DFT results

With DFT-r2SCAN, we obtain for Sc2MgAg2 (P4/mbm) an energy above the hull (EAH) of 8 meV/atom, an E_coh per atom of 3.31 eV per atom, a Fermi-level density of states of 1.02 per eV per atom, a Sommerfeld constant without mass enhancement of 12.00 mJ/(mol K²) and a density ρ of 5.24 g/cm^3.